Simulation summary

* ZrO₂ (space group Pbcn, orthorhombic): PBE unit cell volume (Z = 4) 151.8 Å³
* Ba₃Lu₂O₆ (space group I4/mmm, tetragonal): PBEsol unit cell volume 386.4 Å³, number of atoms in the cell 22
* Mo (space group P63/mmc): PBE unit cell volume (2 atoms) 32.16 Å³
* BaNiO₃ (space group P6₃mc, hexagonal): PBEsol unit cell volume 129.5 Å³, number of atoms in the cell 10
* Cs₂Co₂Ga₂O₇ (space group C2/m, monoclinic): PBE+U unit cell volume 609.7 Å³, number of atoms in the cell 26
* La₃Bi₂Te (space group P3̄m1, trigonal): r2SCAN+rVV10 unit cell volume (6 atoms) 213.0 Å³
* ScHfRh6Be (space group F-43m): r2SCAN unit cell volume (Z = 4) 516.2 Å³
* Hg3ZnSe2Te2 (space group Amm2): r2SCAN unit cell volume 490.2 Å³, number of formula units Z 2, volume per atom 30.64 Å³
* LuNbO4 (space group P-4m2): PET-OMat-S (machine-learned potential) unit cell volume (6 atoms) 68.50 Å³
* Cs₂LiP (space group Cmcm, orthorhombic): r2SCAN unit cell volume (Z = 4) 566.6 Å³
* pyrope (Mg₃Al₂Si₃O₁₂): r2SCAN unit cell volume 1496 Å³, number of atoms in the cell 160
* Eu₂Ru₃IrAs₄ (space group C222, orthorhombic): r2SCAN unit cell volume 384.6 Å³, number of atoms in the cell 20
* B₂NP (space group P3m1, trigonal): PBE unit cell volume (4 atoms) 35.40 Å³
* Mg₃HgTe₄ (space group P4̄3m, cubic): r2SCAN+rVV10 unit cell volume 269.4 Å³, number of atoms in the cell 8, volume per atom 33.68 Å³
* BaMg2P2 (space group P-3m1): PET-OMAD-S (machine-learned potential) unit cell volume (5 atoms) 122.8 Å³
* Ba4Ru3O10 (space group Cmce): r2SCAN0 unit cell volume 1003 Å³, number of atoms in the cell 68, volume per atom 14.75 Å³
* NaEu₂O₃ (space group Immm, orthorhombic): r2SCAN unit cell volume (12 atoms) 181.8 Å³, volume per atom 15.15 Å³
* La₂Rh₂Au (space group P2/m, monoclinic): HSE06 unit cell volume (5 atoms) 116.1 Å³
* CrCoAlB₂ (space group Amm2, orthorhombic): r2SCAN unit cell volume 92.60 Å³, number of formula units Z 2
* Ni₄Sn₅Ge₃ (space group P4̄3m, cubic): LDA unit cell volume 210.9 Å³, number of formula units Z 1
* CsRbAu2Cl2F4 (space group Cm): WC unit cell volume (20 atoms) 463.3 Å³, volume per atom 23.16 Å³
* GaAl₃O₆ (space group R3, rhombohedral): MACE-MPA-0+D3(BJ) (machine-learned potential) unit cell volume (hexagonal axes) 266.1 Å³, number of atoms in the cell 30, volume per atom 8.869 Å³
* K₃IrF₈ (space group I4/mmm, tetragonal): r2SCAN unit cell volume (24 atoms) 376.3 Å³, volume per atom 15.68 Å³
* Na₂MnHf₂Te₆ (space group C2/m, monoclinic): r2SCAN+rVV10 unit cell volume 658.7 Å³, number of formula units Z 2, volume per atom 29.94 Å³